DFT results

Crystal; Theory; Shortest nearest-neighbor distance across the interface [Å]; Interface dipole potential step ΔV [eV]
hexagonal SrPd5(10-10)/defect chalcopyrite ZnAl2Se4(100); r2SCAN+rVV10; 2.35; -0.476
Pm-3m HoRh(100) on Fm-3m SrTe(100); r2SCAN+rVV10; 2.96; 1.42